Simulation summary

Within PBEsol, CsRbNa₂Se₂ [P4mm, no. 99] is found to have a C13 of 15.80 GPa, a C33 of 30.14 GPa, a C44 of 8.50 GPa, a ν_H of 0.286, a v_L (polycrystal) of 3.028 km s⁻¹ and a speed of sound (shear waves, polycrystal) of 1.657 km s⁻¹. Within PBEsol, SrTiP₂O₈ [P3̄, no. 147] is found to have a C13 of 38.80 GPa, a C33 of 85.38 GPa, a C44 of 36.09 GPa, a ν_H of 0.209, a v_L (polycrystal) of 4.958 km s⁻¹ and a speed of sound (shear waves, polycrystal) of 3.008 km s⁻¹. Within vdW-DF-cx, NaAsTe₂ [R3̄m, no. 166] is found to have a C13 of 17.05 GPa, a C33 of 39.85 GPa, a C44 of 16.57 GPa, a ν_H of 0.254, a v_L (polycrystal) of 3.287 km s⁻¹ and a speed of sound (shear waves, polycrystal) of 1.887 km s⁻¹. VRuCo₂ [P4/mmm, no. 123] was studied in BEEF-vdW, where its C13 equals 181.2 GPa, its C33 equals 371.3 GPa, its C44 equals 183.5 GPa, its ν_H equals 0.272, its v_L (polycrystal) equals 6.718 km s⁻¹ and its speed of sound (shear waves, polycrystal) equals 3.760 km s⁻¹.